First-principles data

zinc chromium protactinium oxide (ZnCr₂PaO₈) [F222] by r²SCAN+U => total magnetic moment 3.0 μB per formula unit
Hf-Pd-Al compound HfPdAl [Amm2] by DFT-r2SCAN (remark: the magnetic order is undecided) => total spin moment 0.41 μB per formula unit
BiB3S6 [P21/c] by r²SCAN+rVV10 => magnetic moment 0.00 μB per formula unit
lanthanum manganese iridium nitride (La₂MnIrN₄) [I4₁/a] by DFT-r2SCAN (remark: the magnetic order is undecided) => net magnetisation per formula unit 0.00 Bohr magnetons